Computed values

Calculations on Cu6SnWSe4S4 (Imm2) (+0.8% biaxial strain in the (010) plane) with PET-OMat-S (machine-learned potential) yield a wavenumber of the lowest-lying optical phonon at the Brillouin zone centre (negative if imaginary) of 47.78 cm-1.
Calculations on Cs2RbUSe4 (P2/m) with r²SCAN+rVV10 yield a total magnetic moment per atom of 0.00 Bohr magnetons per atom.
With HSE06 hybrid DFT, we obtain for Sr4Te3S (P2/c) a calculated band gap of 2.46 eV.
Calculations on NiAl2 (I4/mmm) with r2SCAN meta-GGA yield an ε2 at 3 eV excluding the intraband (Drude) term of 13 and an ε2 at 5 eV excluding the intraband (Drude) term of 8.1.
Calculations on the La-Si pair (LaAl–SiAl) in corundum (aluminium oxide) with HSE06 hybrid DFT yield a total magnetisation (charge state +3) of 2 μB, a total magnetisation (charge state +2) of 1 μB, a total magnetisation (charge state +1) of 0 μB and a total magnetisation (charge state -1) of 0 μB.
Calculations on an O-for-S substitution (OS) in P2TeS6 (R3) (site 9b at -0.01 0.31 0.97, in the growth that favours it most) with r²SCAN+rVV10 with HSE06 band edges (remark: further charges may be stable) yield a formation energy ΔEf with the Fermi level at the center of the bandgap of 0.65 eV.
With r²SCAN+rVV10, we obtain for Tl2GeO3 (Cmc2_1) a mean vibrational wavenumber of the Tl sublattice of 60 cm-1, a mean vibrational wavenumber of the Ge sublattice of 283 cm-1 and a mean vibrational wavenumber of the O sublattice of 405 cm-1.
Calculations on free carriers (electrons) in hexagonal perovskite Ba3MgSb2O9 with HSE06 with spin–orbit coupling yield an absolute Seebeck coefficient S(T = 900 K) at doping level N = 1e+18 cm⁻³ of -518 μV K⁻¹, an absolute Seebeck coefficient S(T = 900 K) at doping level N = 1e+19 cm⁻³ of -322 μV K⁻¹ and an absolute Seebeck coefficient S(T = 900 K) at doping level N = 1e+20 cm⁻³ of -141 μV K⁻¹.
Calculations on Sr3Ca3HfO8 (C2/m) (+2% uniaxial strain along [001]) with DFT (PBEsol) yield a volume per atom of 15.9 A^3/atom.
With MACE-MPA-0 (machine-learned potential), we obtain for Ti2Al2CN (Imm2) a G_VRH of 91.00 GPa, an E_VRH of 231.0 GPa, an isotropic Poisson ratio (VRH) of 0.269, a polycrystalline longitudinal elastic wave velocity vl of 8.421 km s⁻¹, a shear sound speed (polycrystalline) of 4.731 km s⁻¹ and a Debye temperature derived from elastic moduli of 685.3 K.
Calculations on Ba2RuTlO6 (Fm-3m) (on the lattice of Ba2RuAlO6) with v2-sregTM yield a total magnetic moment per atom of 0.30 Bohr magnetons per atom.
Calculations on Bi12FeO20 (I222) with r²SCAN+U yield a 1D u_rms(Bi) at 0 K of 0.034 Å, a 1D u_rms(Fe) at 0 K of 0.042 Å and a 1D u_rms(O) at 0 K of 0.064 Å.